Simulation summary

Li7FeTa8O24 (P1)
functional: HSEsol
conventional cell volume: 409.6 Å³
number of atoms in the cell: 40
volume per atom: 10.24 Å³

Ba2Si3O8 (P21/c)
functional: SevenNet-0+D3(BJ) (machine-learned potential)
conventional cell volume: 825.5 Å³
number of atoms in the cell: 52

Rb4AlGa3Si2Ge2 (Imm2)
functional: DFT (PBEsol)
conventional cell volume: 701.8 Å³
number of atoms in the cell: 24
volume per atom: 29.24 Å³

HfSiC$_2$ (R3m, rhombohedral)
functional: PET-OMAD-S (machine-learned potential)
conventional cell volume (hexagonal axes): 156.5 Å³
number of atoms in the cell: 12
volume per atom: 13.04 Å³